Simulation summary

Task: estimate the LDA result for Hf₂ZrN (Immm, orthorhombic).
Answer: unit cell volume (8 atoms) 133.3 Å³ and volume per atom 16.66 Å³

Q: What does LDA give for Mo₃Ta₅ (P4/mmm, tetragonal)?
A: The unit cell volume (8 atoms) is 130.7 Å³ and the volume per atom is 16.33 Å³.

Q: What does r2SCAN give for Sr27O26Te (Fm-3m)?
A: The unit-cell volume (216 atoms) is 3864 Å³ and the volume per atom is 17.89 Å³.

Q: What does WC give for Sr₂LaRuO₆ (P-1, triclinic)?
A: The cell volume (Z = 1) is 145.4 Å³.

Q: What does AM05 give for Ba₆SbB₃S₁₂ (P2₁/c, monoclinic)?
A: The volume of the unit cell is 2220 Å³ and the number of atoms in the cell is 88.

Task: estimate the PET-MAD-S 1.6 (machine-learned potential) result for Pd₅ZnBi (P4/mmm, tetragonal).
Answer: cell volume 119.7 Å³, number of formula units Z 1 and volume per atom 17.10 Å³

Task: estimate the HSE06 result for iron monoaluminide (Imma, orthorhombic) (remark: doubtful: it relaxed to a cell whose proportions differ from the given one's by over 8%).
Answer: unit cell volume (8 atoms) 106.5 Å³

Q: What does r2SCAN give for Ag₃AuSn₆ (P2₁/c, monoclinic)?
A: The unit-cell volume (Z = 2) is 473.2 Å³.